| Crystal | Space group | Theory | HSE06 hybrid-functional frequency of the top Gamma-point mode excluding the LO shift [cm⁻¹] | HSE06 imaginary soft-mode frequency (most negative value, 0 if none) [cm⁻¹] | Lowest HSE06 optical phonon frequency at Γ (negative if imaginary) [cm⁻¹] | Lowest HSE06 phonon frequency among modes that double the primitive cell (negative if imaginary) [cm⁻¹] | Highest phonon wavenumber from the HSE06 hybrid functional [cm⁻¹] |
|---|---|---|---|---|---|---|---|
| PoO2 | Fm-3m | harmonic phonons in HSE06 (as a correction to r2SCAN's) | 477 | -132 | 23 | -84.8 | 572 |